DFT results

When Mg4P6N12Te [P1] is calculated with r2SCAN, the magnetic moment per formula unit is 0.00 μB.

When YCo2SiP [I4mm] is calculated with HSE06, the magnetic moment per formula unit is 1.58 μB.

We ran PBEsol on Ta4TiCrFe2 [P4/mmm] (remark: another spin order may be lower) and found that its magnetic moment per formula unit is 0.51 μB.

When Ag3Ga2P3 [P-4] is calculated with r2SCAN+rVV10, the magnetic moment per formula unit is 0.00 μB.

We ran r2SCAN+rVV10 on GaCrGeS5 [Pnma] (remark: the magnetic order is undecided) and found that its magnetic moment per formula unit is 3.00 μB.

When hexagonal perovskite cesium vanadium trichloride is calculated with HSE06, the magnetic moment per formula unit is 0.00 μB.

When U2V2O9(SeO4)2 [P-1] is calculated with r2SCAN+rVV10, the magnetic moment per formula unit is 0.00 μB.

We ran r2SCAN on In2Al3N5 [P21] and found that its magnetic moment per formula unit is 0.00 μB.

We ran r2SCAN+rVV10 on 4H-silicon carbide and found that its magnetic moment per formula unit is 0.00 μB.

When Mn2Co2RhSb2 [P-4m2] is calculated with r2SCAN, the magnetic moment per formula unit is 0.00 μB.

We ran RPBE on HgCr2S4 (mercury chromium sulfide) [Fd-3m] and found that its magnetic moment per formula unit is 6.00 μB.

When TiVO3 [R3c] is calculated with PBE (remark: other calculations of this phase find no net moment), the magnetic moment per formula unit is 1.61 μB.

We ran r2SCAN+D4 on ScZr [R-3m] and found that its magnetic moment per formula unit is 0.00 μB.

When Sr2Ni5Si3 [P-3m1] is calculated with r2SCAN, the magnetic moment per formula unit is 0.00 μB.

When Mn2IrAl [F-43m] is calculated with r2SCAN (remark: the magnetic order is undecided), the magnetic moment per formula unit is 0.00 μB.

We ran r2SCAN on Tl2BiSbS4 [Cm] and found that its magnetic moment per formula unit is 0.00 μB.

We ran r2SCAN on CaZrTiO5 [Pmn21] and found that its magnetic moment per formula unit is 0.00 μB.

When ZrF4·3H2O [P-1] is calculated with r2SCAN+rVV10, the magnetic moment per formula unit is 0.00 μB.

When Zr4SiBi2 [I4/mcm] is calculated with PBE, the magnetic moment per formula unit is 0.00 μB.

We ran r2SCAN+rVV10 on Ni2PdSb6 [P-31m] and found that its magnetic moment per formula unit is 0.00 μB.

When Cs2TlInO4 [I-4] is calculated with r2SCAN, the magnetic moment per formula unit is 0.00 μB.

When Fe2NiB2 [P4/mbm] is calculated with PBEsol+SOC, the magnetic moment per formula unit is 3.08 μB.

We ran r2SCAN+rVV10 on Zn4TeSe3 [I-42m] and found that its magnetic moment per formula unit is 0.00 μB.

We ran r2SCAN on NaSCN [R3m] and found that its magnetic moment per formula unit is 0.00 μB.

When K4CuO4 [C2/m] is calculated with r2SCAN, the magnetic moment per formula unit is 1.00 μB.

We ran r2SCAN+rVV10 on Sc4BSe3 [R-3m] (remark: the magnetic order is undecided) and found that its magnetic moment per formula unit is 0.12 μB.

We ran PBE on Na2LiSb [Cmcm] and found that its magnetic moment per formula unit is 0.00 μB.

We ran PBEsol on AuGaAl [F-43m] and found that its magnetic moment per formula unit is 0.00 μB.

When MnP2 (manganese diphosphide) [Pnnm] is calculated with r2SCAN, the magnetic moment per formula unit is 0.00 μB.

We ran r2SCAN+U on Li2FeCr(PO4)2 [P21/m] and found that its magnetic moment per formula unit is 0.00 μB.

When Co3Be13Al2 [I-4m2] is calculated with r2SCAN, the magnetic moment per formula unit is 0.00 μB.

We ran r2SCAN on Ti3C2Se [P-3m1] and found that its magnetic moment per formula unit is 0.00 μB.